Calculated properties

orthorhombic Sr3Sn4 [Cmcm, No. 63] by DFT (r2SCAN) -> spin polarisation of the current, negative for the minority spin 0.00 %, lowest plasma frequency of any direction 1.56 eV, highest plasma frequency of any direction 2.79 eV, resistivity times mean free path 44.1 10⁻¹⁶ Ω m², resistivity times mean free path, along the best axis 31.9 10⁻¹⁶ Ω m², resistivity times mean free path, along the worst axis 81.0 10⁻¹⁶ Ω m²
wurtzite ZnO [P63mc], +1% uniaxial strain along [1-100] by HISS -> lowest optical phonon at the zone centre (negative if imaginary) 103.6 cm⁻¹
orthorhombic ordered SnSe1.5S0.5 [Fmm2, No. 42] by DFT (LDA) (remark: doubtful: it includes the strain energy of another functional's geometry) -> formation energy -0.24 eV per atom
orthorhombic SrAu2P4 [Fddd, No. 70], (013) slab, terminated by half a layer of SrAu2 over P, from the bulk band edges by hybrid DFT (HSE06) -> surface ionization energy 4.20 eV